First-principles data

1. Li2MgSe4Sn [I-4]: r²SCAN formation energy -1.1 eV/atom
2. CdCuF4 [I4/mcm], (100) surface, terminated by 2 F over CuCd, from the bulk band edges: r²SCAN surface electron affinity 5.9 eV
3. F-43m ZnTe(100) on R-3c TeO3(12-32): r²SCAN+rVV10 with HSE06 band edges valence offset (film less substrate) 3.11 eV, conduction offset (film less substrate) 2.00 eV
4. C14H18Br2N2Pd [P-1]: HSE calculated least direct gap 3.76 eV, calculated band gap with spin-orbit coupling 3.63 eV
5. stibnite-type bismuth(III) sulfide: GW (G0W0@r²SCAN) calculated least direct gap 2.01 eV, quasiparticle weight at valence top 0.75, quasiparticle weight at conduction bottom 0.79, calculated band gap with spin-orbit coupling 1.49 eV, calculated least direct gap with spin-orbit coupling 1.52 eV; vs expt.: band gap = 1.3 eV (direct); Bi2S3 (Pnma): smallest direct gap = 1.7 eV (electrodeposited film)
6. C12H13NO4 [P-1]: r²SCAN+rVV10 shifted to the HSE06 gap refractive index at 589 nm (at 51° from a) 1.51, refractive index at 589 nm (at 36° from b) 1.88, refractive index at 589 nm (at 39° from a) 2.17
7. Cr [Pm-3n], Ta substituting for Cr (14-fold site), 1 in 32: HSE density of states within about 0.4 eV of the Fermi level 0.418 states/eV per atom
8. La2MnSb4 [P-4m2], 121Sb Mössbauer spectrum: r²SCAN+rVV10 mean isomer shift against InSb 0.01 mm/s
9. ZnGaAlTeSe3 [P1], electrons: HSE06+SOC Seebeck coefficient at 300 K (doping 1e+18 per cm³) -293 μV/K, Seebeck coefficient at 300 K (doping 1e+19 per cm³) -134 μV/K, Seebeck coefficient at 300 K (doping 1e+20 per cm³) -84 μV/K, Seebeck coefficient at 300 K (doping 1e+21 per cm³) -38 μV/K
10. C3Ta2Ti [Immm], (130) surface: r²SCAN surface energy 1.8 J/m2
11. MnO(100) covered by CuAl(001): r²SCAN+rVV10 shortest distance across 1.89 Å, interface dipole 1.44 eV
12. Ag2Ca4Sr [P21/m]: r²SCAN mean Bader charge (Sr) 1.17 e, mean Bader charge (Ca) 1.03 e, mean Bader charge (Ag) -2.64 e
13. Sm3TaO7 [C2221], at 600 K: r²SCAN cubic forces at classical thermal displacements percent of harmonic 21, four phonon percent of heat carrying phonons scattering 25, tunnelling percent of conductivity 42
14. 6H-ZnS [P63mc], +1% biaxial strain in the (10-10) plane: r²SCAN energy relative to the unstrained cell 1.508 meV/atom, mean in-plane stress, positive in tension 1.413 GPa
15. damiaoite (In2Pt): r²SCAN highest zone-centre vibration of the computed cell 163.8 cm⁻¹
16. HZO (HfZrO4) [Cmmm]: GGA-PBEsol volume 13 Å³/atom
17. a-Sb56Ge8S36: r²SCAN+rVV10 (remark: a learned potential made the glass) electronic dielectric constant 16.6, static dielectric constant 26.7
18. In2Se4Sr [Fddd], Sn on the In site (Sn_In), site 32h at 0.12 0.25 0.49: HSE transition level above valence band (+1/0) 1.94 eV, transition level below conduction band (+1/0) 0.61 eV, transition level above valence band (0/-1) 2.06 eV, transition level below conduction band (0/-1) 0.49 eV
19. MgZrZn4 [P6/mmm]: r²SCAN interband ε2 (3 eV) 17, interband ε2 (5 eV) 12
20. rhodium diantimonide (RhSb2) [Pnnm]: r²SCAN states at the Fermi level per eV per atom of its element (Rh 4d) 0.24, states at the Fermi level per eV per atom of its element (Sb 5s) 0.018, states at the Fermi level per eV per atom of its element (Sb 5p) 0.19
21. MnRuTa2 [Fm-3m]: r²SCAN calculated band gap 0.0 eV
22. Au2SnZn8 [C2/m]: r²SCAN plasma frequency 7.60 eV, rms Fermi velocity 10.7 ×10⁵ m/s, resistivity times mean free path 9.70 ×10⁻¹⁶ Ω m², lowest plasma frequency 6.61 eV, highest plasma frequency 8.14 eV, resistivity times mean free path along best axis 8.67 ×10⁻¹⁶ Ω m²
23. CaLa3O4Se3 [Amm2]: r²SCAN interband ε2 (3 eV) 0.89, interband ε2 (5 eV) 4.2
24. Zn2Sn2SbP3 [C2]: r²SCAN+rVV10 volume 24 Å³/atom